Computed values

Ag2N2C2SO [No. 6] by rVV10 → unit-cell volume 139.2 Å³, number of formula units Z 1
Rh by DFT (PBEsol) → unit-cell volume 54.14 Å³, number of atoms in the cell 4
KH [No. 225] by DFT (r2SCAN) → unit-cell volume (Z = 4) 181.1 Å³, volume per atom 22.64 Å³
RhRuZrY4N [No. 107] by DFT (r2SCAN) → unit-cell volume (Z = 2) 329.6 Å³
In6Mn3Zr [No. 6] by DFT (PBEsol) → unit-cell volume (10 atoms) 191.5 Å³
NiNbGe [No. 62] by r2SCAN+rVV10 → unit-cell volume 168.2 Å³, number of formula units Z 4
Sn3SiSe6O2 [C222] by DFT (PBEsol) → unit-cell volume 500.7 Å³, number of formula units Z 2
PbVO3Cl [Pnma] by r2SCAN+D3 → unit-cell volume 376.8 Å³, number of formula units Z 4, volume per atom 15.70 Å³
IrRuCaSi2 [No. 119] by DFT (PBEsol) → unit-cell volume 165.2 Å³, number of atoms in the cell 10
Be2GeSiP4 [I-4] by DFT (r2SCAN) → unit-cell volume 273.3 Å³, number of formula units Z 2, volume per atom 17.08 Å³
Ta5Se11 [No. 63] by r2SCAN+rVV10 → unit-cell volume 1471 Å³, number of formula units Z 4
YZrFe4 [F-43m] by DFT (r2SCAN) → unit-cell volume 378.0 Å³, number of atoms in the cell 24
W3Ti2 [No. 166] by DFT (PBEsol) → unit-cell volume (hexagonal axes) 234.2 Å³, number of atoms in the cell 15, volume per atom 15.61 Å³
CoBr3 [No. 12] by rVV10 → unit-cell volume (Z = 4) 394.3 Å³, volume per atom 24.65 Å³
RbI [No. 194] by DFT-LDA → unit-cell volume (4 atoms) 179.6 Å³
Co2SiGe2 [P-3m1] by SevenNet-l3i5 (machine-learned potential) → unit-cell volume 66.36 Å³, number of formula units Z 1